Task: estimate the DFT (r2SCAN) result for Ti3TaNi2 (Fmm2).
Answer: average volume per atom 14.8 Å³/atom

Q: What does DFT (r2SCAN) give for Pt$_{3}$Si (Pnma)?
A: The rms atomic displacement of platinum per Cartesian direction at 0 K is 0.032 Å and the rms atomic displacement of silicon per Cartesian direction at 0 K is 0.048 Å.

Q: What does r2SCAN+U+rVV10 give for Ba2VI6 (P21/c)?
A: The formation enthalpy is -1.65 eV per atom.

Q: What does DFT (r2SCAN) give for Co$_{2}$Ru$_{2}$Ir$_{5}$ (P-1)?
A: The Co 3d PDOS at E$_{F}$ (states/eV/Co atom) is 1.20, the Ru 4d PDOS at E$_{F}$ (states/eV/Ru atom) is 1.15 and the Ir 5d PDOS at E$_{F}$ (states/eV/Ir atom) is 0.86.

Q: What does DFT (r2SCAN) give for ZrTi$_{2}$Al$_{4}$ (I4/mmm)?
A: The CIE L* is 77, the redness (a*) is -2, the colour coordinate b* is 7 and the C*$_{ab}$ is 8.

Task: estimate the r2SCAN with spin–orbit coupling result for CoPt$_{3}$ (P4/mmm).
Answer: magneto-crystalline anisotropy energy density K$_{MCA}$ 3.19 MJ/m³, μ₀H_K 13 T, magnetic hardness parameter κ 3.23, upper bound on (BH)_max 76 kJ/m³ and spin-only magnetisation 0.62 T
When Co0.25Pt0.75 (alloy, disordered fcc, Fm-3m) is measured, the magnetic anisotropy constant is 0.25 MJ/m³ (perpendicular anisotropy energy, (111)-textured 200 Å-class film grown at 200 °C on Pt underlayer). When CoPt3 (Pm-3m) is measured, the saturation magnetisation is 0.377 T.

Q: What does r2SCAN with spin–orbit coupling give for ScPtP (Pnma) (remark: The undoped crystal's own electrons and holes change the coefficient by 10 μV/K or more up to 10²⁰ per cm³ at 300 K, up to 10²¹ at 600 K and up to 10²¹ at 900 K, and the second set's often at heavier doping and lower temperature too. Those values, of which some even have their sign reversed, hang on the overlap, and on giving electrons and holes the same relaxation time. r2SCAN can close a real gap. HSE06 gives these bands no gap)?
A: The undoped conductivity σ divided by scattering time τ at 300 K is 20 ×10¹⁸ per Ω m s, the undoped conductivity σ divided by scattering time τ at 600 K is 23 ×10¹⁸ per Ω m s and the undoped conductivity σ divided by scattering time τ at 900 K is 27 ×10¹⁸ per Ω m s.

Task: estimate the DFT (r2SCAN) result for Mn3Pd5 (Cmmm) (at 600 K).
Answer: cubic anharmonic force as a percentage of the harmonic force at classical thermal displacements 25, 100 × τ$_{4ph}$⁻¹/τ$_{total}$⁻¹ for heat-carrying modes 14 and coherence contribution to lattice thermal conductivity in percent 12